| Compound | Symmetry | Functional | Result |
|---|---|---|---|
| BLaNi3 | Imma | r²SCAN | volume of the unit cell (20 atoms) 286.6 Å³ |
| NbWS2Se2 | P-6m2 | GFN1-xTB (tight binding) | volume of the unit cell (6 atoms) 104.3 Å³ |
| BaSrZn2SiSn | P3m1 | DFT-LDA | volume of the unit cell 154.7 Å³; number of formula units Z 1; volume per atom 25.79 Å³ |
| GeNi5 | C2/m | PET-OMat-S (machine-learned potential) | volume of the unit cell (Z = 2) 133.6 Å³ |